Q: What does DFT (r2SCAN) give for InGa2As3 (No. 20)?
A: The cell volume (Z = 4) is 589.0 Å³.

Q: What does DFT (r2SCAN) give for TlGaF4 (No. 140)?
A: The cell volume (Z = 4) is 352.8 Å³.

Q: What does hybrid DFT (HSE06) give for Cr4CoRh (No. 216)?
A: The cell volume is 276.4 Å³ and the number of formula units Z is 4.

Q: What does DFT (r2SCAN) give for Cu2As3P (No. 2)?
A: The cell volume is 221.6 Å³ and the number of atoms in the cell is 12.

Q: What does r2SCAN+rVV10 give for C22H42N4NiO6 (No. 2)?
A: The cell volume is 573.0 Å³ and the number of atoms in the cell is 75.

Q: What does MACE-MPA-0+D3(BJ) (machine-learned potential) give for Al2TeSe (No. 160)?
A: The cell volume (hexagonal axes) is 326.7 Å³ and the number of formula units Z is 3.

Q: What does DFT (r2SCAN) give for Co2CrGa (No. 225)?
A: The cell volume is 182.6 Å³, the number of formula units Z is 4 and the volume per atom is 11.41 Å³.

Q: What does DFT (r2SCAN) give for LaY2C6 (C2/m)?
A: The cell volume is 268.9 Å³ and the number of formula units Z is 2.

Q: What does DFT (PBEsol) give for Co6AlGaSi4 (P6/mmm)?
A: The cell volume is 150.6 Å³ and the number of atoms in the cell is 12.

Task: estimate the r2SCAN+U+rVV10 result for bunsenite (NiO).
Answer: cell volume 72.48 Å³ and number of formula units Z 4

Q: What does DFT (r2SCAN) give for Ca2SnO4 (No. 55)?
A: The cell volume is 182.3 Å³, the number of atoms in the cell is 14 and the volume per atom is 13.02 Å³.

Q: What does rev-vdW-DF2 give for Ag2CdSiSTe3 (No. 8)?
A: The cell volume is 474.2 Å³, the number of formula units Z is 2 and the volume per atom is 29.64 Å³.

Q: What does r2SCAN+rVV10 give for CdSiP2 (No. 115)?
A: The cell volume (4 atoms) is 84.16 Å³ and the volume per atom is 21.04 Å³.

Task: estimate the DFT (r2SCAN) result for GeB5O7F3 (Cmc21).
Answer: cell volume 660.5 Å³, number of formula units Z 4 and volume per atom 10.32 Å³

Task: estimate the DFT (r2SCAN) result for BaCeN2 (No. 8).
Answer: cell volume 149.8 Å³ and number of atoms in the cell 8

Q: What does DFT (PBEsol) give for HfGeSn4N8 (Pm)?
A: The cell volume is 220.7 Å³, the number of atoms in the cell is 14 and the volume per atom is 15.76 Å³.

Task: estimate the r2SCAN+SOC result for Pd4Te3Se5 (No. 156).
Answer: cell volume (12 atoms) 264.3 Å³ and volume per atom 22.02 Å³

Q: What does DFT (r2SCAN) give for La3V4Fe3 (No. 164)?
A: The cell volume is 431.0 Å³ and the number of atoms in the cell is 20.

Q: What does DFT (r2SCAN) give for MgPdAgGa (No. 216)?
A: The cell volume is 253.3 Å³, the number of atoms in the cell is 16 and the volume per atom is 15.83 Å³.

Q: What does r2SCAN+rVV10 give for Fe2PdSb6 (No. 4)?
A: The cell volume (Z = 2) is 382.0 Å³.

Task: estimate the HISS result for Sc4Al3N7 (No. 160).
Answer: cell volume (hexagonal axes) 415.3 Å³ and number of formula units Z 3

Q: What does rigid-ion Morse (force field) give for SrNiSi2O6 (No. 15)?
A: The cell volume is 469.7 Å³ and the number of atoms in the cell is 40.

Task: estimate the hybrid DFT (HSE06) result for Hg3ZnSeTe3 (No. 6).
Answer: cell volume 257.6 Å³, number of atoms in the cell 8 and volume per atom 32.20 Å³

Task: estimate the DFT (r2SCAN) result for LiCuFe4O8 (No. 160).
Answer: cell volume (hexagonal axes) 422.5 Å³, number of formula units Z 3 and volume per atom 10.06 Å³